Formula	Symmetry	System	Functional	Remark	Result
Fm-3m RbCl(100)/I4/mmm Na4OI2(001) heterojunction	-	-	r2SCAN+rVV10 with HSE06 band edges	-	valence band step from Na4OI2 to RbCl -2.42 eV; conduction band step from Na4OI2 to RbCl 0.144 eV
triclinic MoAs2Se(101)	P-1, no. 2	-	r2SCAN+rVV10	-	specific surface energy 0.7 J m-2
monoclinic Ce8VS17	C2/m, no. 12	-	r2SCAN	-	average QTAIM atomic volume of Ce 18.1 Å^3; average QTAIM atomic volume of V 9.5 Å^3; average QTAIM atomic volume of S 25.5 Å^3
triclinic In2O(PO4)	P-1, no. 2	-	r2SCAN with spin–orbit coupling	-	valence-band spin splitting Δ_v 0.00 meV; linear-in-k valence-band spin-splitting parameter 0.00 eV Å; conduction-band spin splitting Δ_c 0.00 meV; SOC-induced spin-splitting parameter α (conduction band) 0.00 eV Å
trigonal TiAs2O6F2	P-3m1, no. 164	-	rVV10	-	atomic volume 14 A^3/atom
orthorhombic carbon bisulfide	Pnma, no. 62	external pressure of 1.5 GPa	rVV10	-	calculated bandgap energy 2.3 eV
monoclinic Na2Fe2Cl7	P21, no. 4	-	r2SCAN+U+rVV10	-	m*_DOS (electrons) 15 m_e; effective DOS N_c (T = 300 K) 1.5e+21 cm⁻³; splitting between the lowest CB and the next like-spin CB 0.00 eV; ΔE from CBM to opposite-spin CBM 2.01 eV; valence-band density-of-states effective mass 21 m_e; effective density of states at the valence band edge at 300 K 2.3e+21 cm⁻³
trigonal Sb5AlN3P3	P3m1, no. 156	-	sX-LDA	doubtful: the gap is so narrow that the bands may be crossed or inverted	calculated bandgap energy 0.1 eV
orthorhombic BaCaCdSb2	Cmc21, no. 36	-	r2SCAN+rVV10	-	modulus of elasticity in shear 25.2 GPa; Young modulus 62.3 GPa; transverse contraction ratio 0.24; ρ_calc 5.40 g cm⁻³; incompressibility K 38.3 GPa; A^U 0.46
VRhSn	F-43m	-	r2SCAN	-	elastic constant C11 231 GPa; elastic constant C12 128 GPa; elastic constant C44 50.7 GPa
tetragonal HgCoBr4	P-42c, no. 112	-	r2SCAN+U+rVV10	-	effective density of states at the valence band edge at 300 K 2.9e+19 cm⁻³; splitting between the top valence band and the next same-spin band 0.00 eV; energy distance to the opposite-spin VBM 0.07 eV
monoclinic W2TiS5Te	Cm, no. 8	-1% (001) biaxial strain	HSE06+D3	-	calculated smallest valence-to-conduction band gap at the same k-point 0.830 eV; ΔE vs. the undeformed cell 1.700 meV atom⁻¹; average in-plane stress (tensile positive) -1.202 GPa
trigonal NiPo2	P-3m1, no. 164	-	r2SCAN+rVV10	-	optical absorption per unit volume of a small spherical particle in water between 400 and 700 nm 20 μm²/μm³; optical absorption per unit volume of a small spherical particle in water between 700 and 1350 nm 4.0 μm²/μm³
amorphous copper-zirconium alloy (70 at.% Cu and 30 at.% Zr)	-	-	r2SCAN	a learned potential made the glass	volumetric mass density 7.954 g cm⁻³; E_form -0.074 eV atom⁻¹
trigonal AlSiP	P3m1, no. 156	-	MS2	-	calculated bandgap energy 1.5 eV
cubic Ta2Ni21B6	Fm-3m, no. 225	-	r2SCAN	-	Ta RMS displacement per axis at 0 K 0.030 angstrom; Ni RMS displacement per axis at 0 K 0.039 angstrom; B RMS displacement per axis at 0 K 0.058 angstrom